According to r2SCAN, harmonic, the Na-In compound Na3In2 (P4_132, No. 213) has a r2SCAN ratio of the top to the bottom of the first phonon gap (1 if gapless) of 1, a zero-point energy (r2SCAN) of 19.1 meV per atom and a harmonic vibrational entropy at 298 K from r2SCAN of 225.5 J/(mol K).
According to r2SCAN+rVV10, harmonic, Cu2NS4 (C2/m, No. 12) has a r2SCAN ratio of the top to the bottom of the first phonon gap (1 if gapless) of 1.28, a zero-point energy (r2SCAN) of 48.2 meV per atom and a harmonic vibrational entropy at 298 K from r2SCAN of 208.6 J/(mol K).
At the r2SCAN+rVV10, harmonic level, the calcium cadmium zinc selenide CaCdZn2Se4 (I-42m, No. 121) shows a r2SCAN ratio of the top to the bottom of the first phonon gap (1 if gapless) of 1.04, a zero-point energy (r2SCAN) of 26.4 meV per atom and a harmonic vibrational entropy at 298 K from r2SCAN of 314.4 J/(mol K).
According to harmonic phonons (r2SCAN, with PBEsol+U's Born charges), orthorhombic chromium vanadate (CrVO4) (Cmcm, No. 63) (element: Cr) has a r2SCAN ratio of the top to the bottom of the first phonon gap (1 if gapless) of 1.2, a zero-point energy (r2SCAN) of 79.9 meV per atom, a harmonic vibrational entropy at 298 K from r2SCAN of 92.4 J/(mol K), a r2SCAN harmonic phonon heat capacity at 298 K of 105.0 J/(mol K), a chromium phonon band centre ωav (r2SCAN) of 296 1/cm and a mean force constant of Cr (r2SCAN) of 316 N/m.
According to r2SCAN, harmonic, Ho2TeS2 (Immm) has a r2SCAN ratio of the top to the bottom of the first phonon gap (1 if gapless) of 1.15, a zero-point energy (r2SCAN) of 28.9 meV per atom and a harmonic vibrational entropy at 298 K from r2SCAN of 190.0 J/(mol K).
At the r2SCAN, harmonic level, Na4Sr(CN2)3 (Im-3m, No. 229) shows a r2SCAN ratio of the top to the bottom of the first phonon gap (1 if gapless) of 1.11, a zero-point energy (r2SCAN) of 83.7 meV per atom and a harmonic vibrational entropy at 298 K from r2SCAN of 358 J/(mol K).
According to r2SCAN, harmonic, the Zr-Ir compound ZrIr (Cmcm, No. 63) has a r2SCAN ratio of the top to the bottom of the first phonon gap (1 if gapless) of 1, a zero-point energy (r2SCAN) of 26.1 meV per atom and a harmonic vibrational entropy at 298 K from r2SCAN of 74.4 J/(mol K).
According to r2SCAN+rVV10, harmonic, marcasite-type ruthenium diantimonide (RuSb2) (Pnnm, No. 58) (element: Sb) has a r2SCAN ratio of the top to the bottom of the first phonon gap (1 if gapless) of 1, a zero-point energy (r2SCAN) of 30.9 meV per atom, a harmonic vibrational entropy at 298 K from r2SCAN of 98.1 J/(mol K), an antimony phonon band centre ωav (r2SCAN) of 153 1/cm, a mean force constant of Sb (r2SCAN) of 185 N/m and a square root of the one-axis MSD of antimony atoms at 0 K calculated with the r²SCAN functional of 0.0322 Å.
At the r2SCAN+rVV10, harmonic level, Be4GeTe5 (P3m1, No. 156) shows a r2SCAN ratio of the top to the bottom of the first phonon gap (1 if gapless) of 1.85, a zero-point energy (r2SCAN) of 45.1 meV per atom and a harmonic vibrational entropy at 298 K from r2SCAN of 302 J/(mol K).
At the r2SCAN+rVV10, harmonic level, the gallium bismuth antimonide Ga15BiSb16 (I-43m, No. 217) (element: Bi) shows a r2SCAN ratio of the top to the bottom of the first phonon gap (1 if gapless) of 1.15, a zero-point energy (r2SCAN) of 26.1 meV per atom, a harmonic vibrational entropy at 298 K from r2SCAN of 1258 J/(mol K), a bismuth phonon band centre ωav (r2SCAN) of 85 1/cm, a mean force constant of Bi (r2SCAN) of 121 N/m and a square root of the one-axis MSD of bismuth atoms at 0 K calculated with the r²SCAN functional of 0.0388 Å.
At the r2SCAN, harmonic level, the Sc-Pd-Cu compound Sc2PdCu2 (I4/mmm, No. 139) shows a r2SCAN ratio of the top to the bottom of the first phonon gap (1 if gapless) of 1, a zero-point energy (r2SCAN) of 28.1 meV per atom and a harmonic vibrational entropy at 298 K from r2SCAN of 179.5 J/(mol K).
According to r2SCAN, harmonic, Tl2Ti2O5 (C2/m) has a r2SCAN ratio of the top to the bottom of the first phonon gap (1 if gapless) of 1.04, a zero-point energy (r2SCAN) of 55.6 meV per atom and a harmonic vibrational entropy at 298 K from r2SCAN of 263.7 J/(mol K).
According to r2SCAN, harmonic, Ti3ON3 (I-43m, No. 217) has a r2SCAN ratio of the top to the bottom of the first phonon gap (1 if gapless) of 1, a zero-point energy (r2SCAN) of 74.7 meV per atom and a harmonic vibrational entropy at 298 K from r2SCAN of 105.7 J/(mol K).
According to r2SCAN+rVV10, harmonic, the gold indium telluride AuIn3Te5 (R3, No. 146) (element: Au) has a r2SCAN ratio of the top to the bottom of the first phonon gap (1 if gapless) of 1.24, a zero-point energy (r2SCAN) of 18.7 meV per atom, a harmonic vibrational entropy at 298 K from r2SCAN of 433.8 J/(mol K), a gold phonon band centre ωav (r2SCAN) of 56 1/cm, a mean force constant of Au (r2SCAN) of 57 N/m and a square root of the one-axis MSD of gold atoms at 0 K calculated with the r²SCAN functional of 0.0478 Å.
At the r2SCAN, harmonic level, Ba3SiO5 (tribarium silicate) (I4/mcm, No. 140) shows a r2SCAN ratio of the top to the bottom of the first phonon gap (1 if gapless) of 1.16, a zero-point energy (r2SCAN) of 57.2 meV per atom and a harmonic vibrational entropy at 298 K from r2SCAN of 248.4 J/(mol K).
At the r2SCAN, harmonic level, pyrochlore yttrium hafnate (Y2Hf2O7) shows a r2SCAN ratio of the top to the bottom of the first phonon gap (1 if gapless) of 1.08, a zero-point energy (r2SCAN) of 60.3 meV per atom and a harmonic vibrational entropy at 298 K from r2SCAN of 250 J/(mol K).
At the r2SCAN, harmonic level, Sn3SiO8 (Immm) (element: Si) shows a r2SCAN ratio of the top to the bottom of the first phonon gap (1 if gapless) of 1, a zero-point energy (r2SCAN) of 78.1 meV per atom, a harmonic vibrational entropy at 298 K from r2SCAN of 188 J/(mol K), a silicon phonon band centre ωav (r2SCAN) of 416 1/cm, a mean force constant of Si (r2SCAN) of 335 N/m and a square root of the one-axis MSD of silicon atoms at 0 K calculated with the r²SCAN functional of 0.0427 Å.
According to r2SCAN, harmonic, HfZr7O12S4 (P222_1, No. 17) has a r2SCAN ratio of the top to the bottom of the first phonon gap (1 if gapless) of 1, a zero-point energy (r2SCAN) of 62.9 meV per atom and a harmonic vibrational entropy at 298 K from r2SCAN of 468 J/(mol K).
According to r2SCAN, harmonic, the Ti-Ir-Zn compound TiIr2Zn (Fm-3m, No. 225) (element: Zn) has a r2SCAN ratio of the top to the bottom of the first phonon gap (1 if gapless) of 1.1, a zero-point energy (r2SCAN) of 33.7 meV per atom, a harmonic vibrational entropy at 298 K from r2SCAN of 125.2 J/(mol K), a zinc phonon band centre ωav (r2SCAN) of 194 1/cm, a mean force constant of Zn (r2SCAN) of 154 N/m and a square root of the one-axis MSD of zinc atoms at 0 K calculated with the r²SCAN functional of 0.0382 Å.
According to r2SCAN, harmonic, the sodium indium aluminum telluride Na2InAlTe4 (I-4, No. 82) has a r2SCAN ratio of the top to the bottom of the first phonon gap (1 if gapless) of 1.09, a zero-point energy (r2SCAN) of 23.7 meV per atom and a harmonic vibrational entropy at 298 K from r2SCAN of 354.4 J/(mol K).
According to r2SCAN, harmonic, the lutetium osmium gallium silicide Lu6Os6Ga16Si (Fm-3m, No. 225) has a r2SCAN ratio of the top to the bottom of the first phonon gap (1 if gapless) of 1.05, a zero-point energy (r2SCAN) of 27.6 meV per atom and a harmonic vibrational entropy at 298 K from r2SCAN of 1064 J/(mol K).
According to r2SCAN+rVV10, harmonic, Ag2SnTeS2 (Cmc2_1, No. 36) has a r2SCAN ratio of the top to the bottom of the first phonon gap (1 if gapless) of 1.23, a zero-point energy (r2SCAN) of 26.4 meV per atom and a harmonic vibrational entropy at 298 K from r2SCAN of 261.0 J/(mol K).
According to r2SCAN+rVV10, harmonic, CsBF4 (cesium tetrafluoroborate) (Pnma, No. 62) has a r2SCAN ratio of the top to the bottom of the first phonon gap (1 if gapless) of 2.24, a zero-point energy (r2SCAN) of 71.9 meV per atom and a harmonic vibrational entropy at 298 K from r2SCAN of 172.2 J/(mol K).
According to r2SCAN+rVV10, harmonic, CsLi2BS3 (Pnma, No. 62) has a r2SCAN ratio of the top to the bottom of the first phonon gap (1 if gapless) of 1.38, a zero-point energy (r2SCAN) of 54.7 meV per atom and a harmonic vibrational entropy at 298 K from r2SCAN of 197.4 J/(mol K).